Calculated properties

1. Cu$_{2}$NiSn intermetallic [P4/mmm, tetragonal]: MACE-MPA-0 (machine-learned potential) (remark: without LO-TO splitting) highest Γ-point phonon frequency 205 cm-1
2. Rh$_{5}$Pt$_{2}$ intermetallic [I4/mmm, tetragonal]: r2SCAN magnetization M 0.00 Bohr magnetons per atom
3. CrFe4Ir [F-43m]: r2SCAN mean Bader atomic volume of chromium 11.1 Å³, mean Bader atomic volume of iron 11.1 Å³, mean Bader atomic volume of iridium 20.2 Å³
4. C$_{14}$H$_{16}$ [P-1, triclinic]: r2SCAN+rVV10 effective hole mass 10° away from the [01−1] direction 8.5 m_e, effective hole mass 10° away from the [011] direction 24 m_e, hole effective mass m$_{h}$* at 7° from [100] 34 m_e
5. K$_{2}$In$_{3}$ intermetallic [I4/mmm, tetragonal]: r2SCAN energy above the convex hull 1 meV atom⁻¹, cohesive energy (E$_{coh}$) 2.05 eV/atom, density ρ 3.92 g/cm3
6. gadolinium orthogallate [Pnma, orthorhombic]: r2SCAN magnetization M 0.00 Bohr magnetons per atom
7. scandium cobalt silicide Sc$_{3}$Co$_{2}$Si$_{3}$ [Cmcm, orthorhombic]: r2SCAN logarithmic derivative of the magnetic moment with respect to volume 3.02, hydrostatic bulk modulus 126 GPa
8. calcium nickel oxide Ca$_{6}$Ni$_{5}$O$_{15}$ [P2$_{1}$, monoclinic]: HSE06 calculated minimum direct energy gap 2.52 eV
9. bixbyite indium oxide, interstitial N, in the growth that favours it most: r2SCAN with HSE06 band edges (remark: further charges may be stable) E$_{form}$ at the VBM (q = +1) 3.39 eV, E$_{form}$ at the VBM (q = 0) 5.58 eV, E$_{form}$ at the VBM (q = -1) 8.57 eV
10. calcium platinum oxide Ca$_{3}$PtO$_{6}$ [R-3, rhombohedral]: r2SCAN rms atomic displacement of calcium per Cartesian direction at 0 K 0.047 Å, rms atomic displacement of platinum per Cartesian direction at 0 K 0.027 Å, rms atomic displacement of oxygen per Cartesian direction at 0 K 0.057 Å
11. Al$_{7}$P$_{5}$As$_{2}$ [R3m, rhombohedral]: PBEsol lowest ω$_{opt}$(Γ) (< 0 if imaginary) 48.26 cm-1, mean clamped-ion dielectric constant 8.625, average lattice thermal conductivity at 300 K 38.38 W/(m K), lattice thermal conductivity perpendicular to the c axis at 300 K 46.11 W/(m K), κ$_{L}$ along the c axis at 300 K 22.91 W/(m K), mean phonon thermal conductivity κ$_{ph}$ at 300 K, excluding phonon-isotope scattering 38.38 W/(m K)
12. Pt$_{3}$In$_{8}$Ga intermetallic [Pm-3m, cubic]: r2SCAN N(E$_{F}$) 0.34 per eV per atom
13. U$_{2}$SbO$_{2}$ [I4/mmm, tetragonal]: HSE06 calculated bandgap E$_{g}$ for a single spin orientation 1.18 eV
14. rock-salt cadmium selenide, p-type carriers: HSE06 + spin-orbit coupling peak relaxation-time-normalized power factor at 300 K 100 ×10¹⁰ W/(m K² s), peak relaxation-time-normalized power factor at 600 K 190 ×10¹⁰ W/(m K² s), peak relaxation-time-normalized power factor at 900 K 250 ×10¹⁰ W/(m K² s)
15. Cs$_{2}$KLa$_{3}$Te$_{5}$Se [P1, triclinic]: PBEsol volume 39.5 Å^3/atom
16. MnFeAl$_{2}$ intermetallic [I4/mmm, tetragonal], (101) face, top layer half a layer of Mn, then Al: r2SCAN vertical relaxation of surface manganese (negative towards the centre of the slab) -0.07 Å
17. L12 NbIr$_{3}$, Cr incorporated on the Ir sublattice, 1 in 24: r2SCAN a-axis length 3.899 Å, ⟨d⟩ from the doped site to its 12 NNs 2.756 Å, change in cell volume per atom -0.026 %
18. La$_{4}$O$_{4}$S$_{3}$ [Amm2, orthorhombic]: r2SCAN m$_{e}$* (DOS) 0.94 m_e, effective DOS N$_{c}$ (T = 300 K) 2.3e+19 per cm³, energy separation to the next conduction band 0.57 eV, m$_{h}$ 1.8 m_e, m*$_{DOS}$,h 2.4 m_e, 300 K effective density of valence-band states N$_{V}$ 9.5e+19 per cm³
19. RhCuAl$_{2}$ intermetallic [Cmme, orthorhombic], (221) face: r2SCAN E$_{vac}$ − E$_{F}$ 4.37 eV
20. calcium iron gallium oxide CaFeGaO$_{4}$ [Cmcm, orthorhombic]: HSE06 calculated minimum direct energy gap 4.14 eV
21. Li3Fe2TiO6 [P-1]: r2SCAN+U energy above the convex hull 46 meV atom⁻¹, density ρ 4.17 g/cm3
22. lutetium gallium oxide LuGaO$_{3}$ [Pm-3m, cubic]: BEEF-vdW lowest ω$_{opt}$(Γ) (< 0 if imaginary) -167.0 cm-1
23. theta-tantalum nitride [P-6m2, hexagonal], n-type carriers: r2SCAN + spin-orbit coupling (remark: The undoped crystal's own electrons and holes change the coefficient by 10 μV/K or more up to 10²⁰ per cm³ at 300 K, up to 10²⁰ at 600 K and up to 10²¹ at 900 K, and the second set's often at heavier doping and lower temperature too. Those values, of which some even have their sign reversed, hang on the overlap, and on giving electrons and holes the same relaxation time. r2SCAN can close a real gap. HSE06 gives these bands no gap) Seebeck coefficient at 600 K and a carrier concentration of 1e+18 cm⁻³ 37 μV/K, Seebeck coefficient at 600 K and a carrier concentration of 1e+19 cm⁻³ 32 μV/K, Seebeck coefficient at 600 K and a carrier concentration of 1e+20 cm⁻³ -22 μV/K, Seebeck coefficient at 600 K and a carrier concentration of 1e+21 cm⁻³ -69 μV/K
24. titanium manganese arsenide TiMnAs [Pnma, orthorhombic]: r2SCAN ρλ figure of merit along the worst transport axis 51.0 ×10⁻¹⁶ Ω m², spin polarization P of the electric current -40 %